Computed values

formula	space group	method	result
trigonal Zn₃S₂Te	P3m1	PET-MAD-S 1.6 (machine-learned potential)	cell volume V (6 atoms) 134.5 Å³
NdO(OH)	P21	r²SCAN+rVV10	cell volume V 99.20 Å³; number of formula units Z 2
monoclinic TaNbO₄	P2₁/c	DFT-PBEsol	cell volume V (12 atoms) 140.0 Å³; volume per atom 11.67 Å³
cubic CsRbCa₂H₆	Fm3̄m	DFT-r2SCAN	cell volume V 758.0 Å³; number of formula units Z 4
CaMgAsI	Pmm2	DFT-PBE	cell volume V 149.2 Å³; number of formula units Z 1; volume per atom 37.31 Å³
orthorhombic potassium metavanadate (KVO₃)	Pbcm	DFT-PBE	cell volume V (20 atoms) 336.4 Å³
trigonal Cd₄SSeTe₂	P3m1	DFT-HSE06	cell volume V 249.1 Å³; number of atoms in the cell 8; volume per atom 31.13 Å³
LaPt6B2	P6/mmm	DFT-r2SCAN	cell volume V 151.9 Å³; number of atoms in the cell 9
tetragonal Cr₃Mn₁₃Si₆	P4mm	DFT-r2SCAN	cell volume V 278.3 Å³; number of formula units Z 1; volume per atom 12.65 Å³
WC-type niobium mononitride	-	AM05	cell volume V (Z = 1) 21.57 Å³; volume per atom 10.79 Å³
tetragonal IrRh₂Ni₂Al₅	P4/mmm	DFT-r2SCAN	cell volume V (Z = 1) 127.0 Å³
orthorhombic Sm₄GaSbS₉	Aea2	optB88-vdW	cell volume V 2761 Å³; number of atoms in the cell 120; volume per atom 23.01 Å³